DFT results

Electrons in Ba3Ge6O9N4 in P3 was studied in r2SCAN + SOC, where its maximum PF/τ at 300 K equals 2.6 ×10¹⁰ W/(m K² s), its maximum PF/τ at 600 K equals 7.1 ×10¹⁰ W/(m K² s) and its maximum PF/τ at 900 K equals 13 ×10¹⁰ W/(m K² s). Within HSE06, Ga1 Mg2 N4 P1 in No. 31 is found to have a cell parameter a of 6.137 Å, a lattice parameter b of 5.628 Å, a lattice parameter c of 5.072 Å, a density of 3.893 g/cm^3, an average nearest-neighbor distance of 1.777 Å and an average bond length from Mg to its 4 closest atoms of 2.059 Å. In12 Mg6 Zn1 in No. 148 was studied in r²SCAN, where its average volume of magnesium atoms by Bader partitioning equals 8.1 Å3, its average volume of zinc atoms by Bader partitioning equals 25.8 Å3 and its average volume of indium atoms by Bader partitioning equals 31.7 Å3. Au2 Hf1 S3 in No. 164 was studied in r2SCAN+rVV10, where its cell volume per atom equals 23.1 Å³ per atom. Within r²SCAN, Hf6 In1 N1 in No. 148 is found to have a reflectance at 450 nm of 46 %, a reflectance at 550 nm of 49 %, a reflectance at 633 nm of 53 % and a reflectance at 650 nm of 54 %. Within LAK, Fe1 P1 Te1 in No. 14 is found to have a ΔH$_{f}$ of 0.06 eV/atom. Ca1 Ir1 La2 Sr1 in No. 123 was studied in r²SCAN, where its real permittivity ε′ at 633 nm equals 0.34 and its imaginary dielectric function ε$_{2}$(633 nm) equals 16. Na4Be4AsP3 in Imm2 was studied in HSE12 (remark: without LO-TO splitting), where its highest phonon wavenumber at q = 0 (without LO–TO splitting) equals 682 1/cm. Within r2SCAN+rVV10, hexagonal Zr(0001) on cubic Li$_{2}$O(111), lattice match 2 (remark: this method failed a lab check: work of separation) is found to have an interface separation energy of 0.758 J m⁻². Within r²SCAN, Pd5Ag3 in Cmmm (-0.8% uniaxial strain along [010]) is found to have a minimum optical phonon frequency ω$_{min}$ at the Γ point (imaginary modes negative) of 85.59 1/cm. Ir1 Ni2 in No. 12 was studied in r²SCAN, where its magnetization M equals 0.76 μB per atom. As2 K4 Zn1 in No. 166 was studied in r2SCAN+rVV10, where its electron density-of-states effective mass equals 0.27 m0, its N$_{C}$ (300 K) equals 3.4e+18 per cm³, its splitting between the lowest and second-lowest conduction bands equals 1.91 eV, its hole effective mass equals 3.9 m0, its hole DOS effective mass equals 10 m0 and its effective DOS N$_{v}$ (T = 300 K) equals 8.5e+20 per cm³.